Sc2ZrN (Immm); r²SCAN; magnetic moment: 0.00 μB/formula unit
Sc₄LiCu (Cmmm, No. 65); SCAN+rVV10 (remark: doubtful: a missing or small moment may come from starting with too little spin, or none; another spin order may be lower); magnetic moment: 0.59 μB per formula unit
CaRuO₄ (I4₁/a, No. 88); PBEsol (remark: not the ground state); net moment: 1.88 μB/formula unit
K₄TeO₅ (I4, No. 79); r²SCAN; total magnetic moment per formula unit: 0.00 μB
BaCr₅Fe₃ (C2/m, No. 12); r²SCAN; magnetic moment per formula unit: 0.00 μB
cubic rubidium manganese trichloride; r2SCAN+U; total magnetic moment: 0.00 μB/formula unit
LuTe₂ (C2/m, No. 12); r²SCAN; magnetic moment per formula unit: 0.00 μB
Fe₂HBr₈ (C2/m, No. 12); r2SCAN+U+rVV10; magnetic moment per formula unit: 0.00 μB